DFT results

Formula & Space group & Method & Result \\
\hline
InTe & P6$_{3}$/mmc & PBE+D3 & unit cell volume 293.7 Å³; number of formula units Z 4; volume per atom 36.72 Å³ \\
KNbSe2 & R3m & r2SCAN+rVV10 & unit cell volume (hexagonal axes, Z = 3) 270.7 Å³ \\
LiZn$_{2}$ScS$_{4}$ & Pmn2$_{1}$ & r2SCAN+rVV10 & unit cell volume (16 atoms) 333.0 Å³ \\
cristobalite-type AlPO$_{4}$ & I$\bar{4}$ & LDA & unit cell volume 163.5 Å³; number of formula units Z 2; volume per atom 13.62 Å³ \\
TaCo$_{2}$Al$_{3}$ & P4/mmm & HSE06 & unit cell volume 77.24 Å³; number of atoms in the cell 6; volume per atom 12.87 Å³ \\
CoCs5O2Se & P4/mmm & r2SCAN & unit cell volume 328.8 Å³; number of atoms in the cell 9 \\
Ag$_{2}$S & P6$_{3}$/mmc & SevenNet-l3i5 (machine-learned potential) & unit cell volume 110.1 Å³; number of atoms in the cell 6 \\
CaMg$_{2}$As$_{2}$ & P$\bar{3}$m1 & r2SCAN & unit cell volume 116.4 Å³; number of atoms in the cell 5 \\
Cd$_{2}$HgZn$_{2}$S$_{5}$ & Cm & PBEsol & unit cell volume (20 atoms) 450.3 Å³; volume per atom 22.52 Å³ \\
MgTiO$_{3}$ & P4mm & PBE & unit cell volume 64.30 Å³; number of atoms in the cell 5; volume per atom 12.86 Å³ \\
FeCoSi$_{2}$ & C2/m & PET-OMat-S (machine-learned potential) & unit cell volume 85.04 Å³; number of atoms in the cell 8 \\
MgCd$_{3}$SeTe$_{3}$ & Amm2 & PET-OMat-S (machine-learned potential) & unit cell volume 547.3 Å³; number of atoms in the cell 16 \\
Cu2HgTiSSe3 & Cm & HSE06 & unit cell volume (Z = 2) 365.7 Å³ \\
Sn$_{3}$InO & Pm$\bar{3}$m & SevenNet-l3i5 (machine-learned potential) & unit cell volume 116.3 Å³; number of formula units Z 1; volume per atom 23.25 Å³ \\
Rh$_{2}$Si$_{2}$Se & P2/m & r2SCAN+rVV10 & unit cell volume (Z = 8) 665.6 Å³; volume per atom 16.64 Å³ \\
Ag4HfTe3S & Cm & SevenNet-0+D3(BJ) (machine-learned potential) & unit cell volume (Z = 2) 474.3 Å³ \\
Ba$_{2}$SeTe & R3m & PET-OMat-S (machine-learned potential) & unit cell volume (hexagonal axes) 491.1 Å³; number of formula units Z 3 \\
Cu$_{2}$InAlS$_{2}$Se$_{2}$ & P1 & r2SCAN & unit cell volume 170.5 Å³; number of atoms in the cell 8; volume per atom 21.31 Å³ \\
Pt$_{3}$AlNi$_{4}$ & Pmm2 & MACE-MPA-0 (machine-learned potential) & unit cell volume (Z = 1) 105.3 Å³; volume per atom 13.17 Å³ \\
Y$_{2}$ScInN$_{4}$ & I4/mmm & PBEsol & unit cell volume 213.0 Å³; number of formula units Z 2; volume per atom 13.31 Å³ \\
Ni$_{2}$NCl & P3m1 & RPBE & unit cell volume (Z = 1) 56.20 Å³ \\
AgNi$_{3}$AuSn & R3m & PBEsol & unit cell volume (hexagonal axes) 262.4 Å³; number of formula units Z 3 \\
CuAgCd$_{2}$Ga$_{2}$Se$_{6}$ & P1 & r2SCAN+rVV10 & unit cell volume 296.7 Å³; number of atoms in the cell 12 \\
NaClO4·H2O & C2/c & r2SCAN+rVV10 & unit cell volume (Z = 4) 420.5 Å³ \\
Cd$_{6}$ZnHgSe$_{8}$ & P1 & PET-OMat-S (machine-learned potential) & unit cell volume 466.6 Å³; number of atoms in the cell 16 \\
Nb3Sb & Pm-3n & LDA & unit cell volume 140.8 Å³; number of formula units Z 2; volume per atom 17.60 Å³ \\
AlGaO$_{3}$ & Pnma & PBE & unit cell volume (Z = 4) 192.7 Å³ \\
Pb$_{2}$MnO$_{4}$ & P4$_{2}$/mbc & r2SCAN & unit cell volume 431.2 Å³; number of formula units Z 4 \\
MgLu3O & Pm-3m & MACE-MPA-0 (machine-learned potential) & unit cell volume (Z = 1) 107.5 Å³ \\
Ga$_{5}$AlP$_{2}$As$_{4}$ & R3 & PET-OMAD-S+D3(BJ) (machine-learned potential) & unit cell volume (hexagonal axes) 762.5 Å³; number of atoms in the cell 36 \\
HfSnPt$_{2}$S$_{8}$ & P2/m & rVV10 & unit cell volume 253.8 Å³; number of atoms in the cell 12 \\
LaOI & R$\bar{3}$m & r2SCAN+D4 & unit cell volume (hexagonal axes, Z = 6) 493.0 Å³ \\